{"compound": "Re9Ir", "space_group": "#38", "method": "DFT (r2SCAN)", "cell volume V (20 atoms) [Å³]": 292.2}
{"compound": "scheelite SrWO4", "space_group": "I41/a", "method": "DFT-PBEsol", "volume of the unit cell [Å³]": 347.8, "number of formula units Z": 4}
{"compound": "LiAlPI", "space_group": "R3m", "method": "DFT (LDA)", "cell volume (hexagonal axes, 12 atoms) [Å³]": 293.3}
{"compound": "Fe2GeN3", "space_group": "#20", "method": "DFT (r2SCAN)", "cell volume (24 atoms) [Å³]": 269.0, "volume per atom [Å³]": 11.21}